{"formula": "strontium monosilicide", "sg": "Cmcm, No. 63", "xc": "PBEsol", "ρ(300 K) [micro-ohm cm]": 38}